Q: What does Stillinger-Weber (force field) give for Cd4S3Te (No. 156)?
A: The unit cell volume is 215.0 Å³ and the number of formula units Z is 1.

Task: estimate the DFT (PBEsol) result for Ba2NiCu (No. 160).
Answer: cell volume (hexagonal axes, Z = 3) 385.2 Å³

Q: What does MACE-MPA-0 (machine-learned potential) give for MgSn2Sb2 (No. 36)?
A: The unit cell volume (Z = 4) is 578.0 Å³.

Q: What does MACE-MPA-0 (machine-learned potential) give for SrAuAs (No. 109)?
A: The volume of the conventional unit cell is 310.0 Å³ and the number of formula units Z is 4.

Task: estimate the HSE06 hybrid DFT result for YGe (No. 11).
Answer: cell volume (4 atoms) 90.49 Å³

Task: estimate the PET-OMat-S (machine-learned potential) result for CsKCu2C4 (No. 123).
Answer: conventional cell volume (16 atoms) 422.9 Å³

Task: estimate the r2SCAN meta-GGA result for GaAl6P4As3 (No. 160).
Answer: volume of the unit cell (hexagonal axes) 900.9 Å³ and number of atoms in the cell 42

Q: What does DFT (PBEsol) give for TiGeSi (No. 15)?
A: The volume of the conventional unit cell (Z = 4) is 176.1 Å³.